DFT results

Mg2SnVO6 in P1, #1 by r2SCAN+U → V spin moment magnitude (with SOC) 0.77 μB, net spin moment μS from a spin-orbit calculation 1.00 μB per formula unit
Ta6VAl in Pm-3, #200 by r2SCAN meta-GGA → V spin moment magnitude (with SOC) 1.02 μB, net spin moment μS from a spin-orbit calculation 1.08 μB per formula unit